DFT results

Within BEEF-vdW, Mn4OSe3 (space group I-42m, #121) is found to have a unit cell volume (Z = 2) of 343.4 Å³.
Within PET-OMAD-S (machine-learned potential), Pb3SSeTe (space group P3m1, #156) is found to have a cell volume V of 174.4 Å³ and a number of atoms in the cell of 6.
Within r2SCAN, Al2CuAsSe2 (space group I-4m2, #119) is found to have a volume of the unit cell of 263.9 Å³ and a number of atoms in the cell of 12.
Within PBEsol, sodium lutetium sulfide (NaLuS2) (space group I4_1/amd, #141) is found to have a cell volume V (16 atoms) of 330.1 Å³.
Within r2SCAN, NiVSb (space group P4/nmm, #129) is found to have a volume of the conventional unit cell of 93.42 Å³ and a number of formula units Z of 2.
RbHgP (space group P4/nmm) was studied in r2SCAN, where its unit cell volume equals 170.0 Å³ and its number of atoms in the cell equals 6.
Sc2Sr2BaO6 (space group I4/mmm, #139) was studied in HSE06, where its unit cell volume equals 345.8 Å³ and its number of atoms in the cell equals 22.
Within PBE, Ga3Ta (space group I4/mmm, #139) is found to have a unit cell volume of 129.2 Å³, a number of atoms in the cell of 8 and a volume per atom of 16.15 Å³.